DFT results

compound	symmetry	theory	remark	result
LuZrO3I	C2/m, no. 12	optB86b-vdW	-	volume of the unit cell (Z = 4) 429.1 Å³
ZrNbSi2As2	P4mm, no. 99	DFT (r2SCAN)	-	conventional cell volume 102.6 Å³; number of formula units Z 1
ZnAl4As4Se	R3m, no. 160	hybrid DFT (HSE06)	-	unit-cell volume (hexagonal axes, 30 atoms) 689.5 Å³
Pd8SnAs2	C2/m	DFT (r2SCAN)	-	conventional cell volume 354.6 Å³; number of formula units Z 2
GaAl4P5 (gallium aluminum phosphide)	I-4, no. 82	BEEF-vdW	-	cell volume V 417.5 Å³; number of formula units Z 2
Hg4BeS4Te	Imm2, no. 44	BEEF-vdW	-	unit cell volume (Z = 2) 527.5 Å³; volume per atom 26.37 Å³
Zr2InC MAX phase	-	rev-vdW-DF2	-	unit-cell volume (8 atoms) 145.8 Å³; volume per atom 18.23 Å³
MgHgTe2	I-42d	r2SCAN-L	-	conventional cell volume (16 atoms) 555.9 Å³
intermetallic V5CoPt4	P4/mmm, no. 123	SevenNet-0 (machine-learned potential)	-	conventional cell volume (Z = 1) 137.2 Å³
Ir3NiSi2 (iridium nickel silicide)	P-4m2, no. 115	PET-OMat-S (machine-learned potential)	-	cell volume V (Z = 1) 87.02 Å³
CaHgAs (calcium mercury arsenide)	P6_3/mmc, no. 194	SevenNet-0 (machine-learned potential)	-	cell volume V 147.6 Å³; number of atoms in the cell 6; volume per atom 24.60 Å³
Sr3FeTa2O9	C2/m	r2SCAN+U	-	cell volume V 392.1 Å³; number of atoms in the cell 30
Y4Mg3Si2 (yttrium magnesium silicide)	P2/m, no. 10	DFT (r2SCAN)	-	cell volume V (36 atoms) 898.9 Å³
TlCu14In7Ga6O28	P-3, no. 147	r2SCANh	-	volume of the conventional unit cell 698.3 Å³; number of atoms in the cell 56
Ba2CdTi2O7	P-421m	hybrid DFT (HSE06)	-	unit cell volume (Z = 2) 433.7 Å³; volume per atom 18.07 Å³
permingeatite (Cu3SbSe4)	-	r2SCAN+D4	-	unit cell volume (16 atoms) 357.4 Å³
InP	P42/mnm	r2SCAN+D3(BJ)-ATM	-	cell volume V (8 atoms) 214.7 Å³
AgAlSeTe	Cc	DFT-PBE	-	volume of the conventional unit cell (Z = 4) 451.8 Å³; volume per atom 28.24 Å³
BaS2	I4/mcm	rMS-RPBEl	-	cell volume 345.1 Å³; number of atoms in the cell 12
CrOBr	Pmmn, no. 59	r2SCAN+rVV10	-	conventional cell volume (Z = 2) 103.9 Å³
HfGeO4	Cmmm	DFT (r2SCAN)	-	unit-cell volume 131.8 Å³; number of atoms in the cell 12; volume per atom 10.98 Å³
SiGeAs2O	P2_1, no. 4	SevenNet-l3i5 (machine-learned potential)	doubtful: it relaxed to a cell whose proportions differ from the given one's by over 8%	cell volume 211.1 Å³; number of atoms in the cell 10; volume per atom 21.11 Å³
ThNBr	P4/nmm, no. 129	DFT-PBEsol	doubtful: it relaxed to a cell whose proportions differ from the given one's by over 8%	unit cell volume 123.6 Å³; number of atoms in the cell 6
Mg3Te2Se	Cc	r2SCAN+rVV10	-	volume of the conventional unit cell 737.0 Å³; number of atoms in the cell 24; volume per atom 30.71 Å³
RbPt2Ge2	I4/mmm	DFT (r2SCAN)	-	unit cell volume 239.6 Å³; number of formula units Z 2; volume per atom 23.96 Å³
NaGaPH	Cmc2_1, no. 36	DFT (r2SCAN)	-	conventional cell volume 272.3 Å³; number of formula units Z 4
K4Ca4AsP3	P-1, no. 2	DFT (r2SCAN)	-	unit cell volume 765.8 Å³; number of formula units Z 2
BSI	Pca2_1, no. 29	r2SCAN+rVV10	-	conventional cell volume (Z = 4) 264.7 Å³
Cr2Fe2C (chromium iron carbide)	P4/mmm, no. 123	PET-OMat-S (machine-learned potential)	-	unit cell volume (5 atoms) 51.34 Å³
Cs3NaMoWO8	P3m1	DFT (r2SCAN)	-	cell volume V 287.9 Å³; number of formula units Z 1
La2NiTiO6 (lanthanum nickel titanium oxide)	P2_1/m, no. 11	r2SCAN+U	-	unit-cell volume (Z = 2) 245.0 Å³
Zr2PbB2	P-6m2	DFT (r2SCAN)	-	volume of the unit cell 77.80 Å³; number of atoms in the cell 5